{"compound": "GaS/ZrSSe bilayer", "method": "r2SCAN+rVV10 with HSE06 band edges", "electron barrier from the lower sheet into the upper [eV]": 1.406}
{"compound": "SnSe on PtSeS", "method": "r2SCAN+rVV10 with HSE06 band edges", "remark": "unreliable, as it has next to no gap", "electron barrier from the lower sheet into the upper [eV]": 0.916}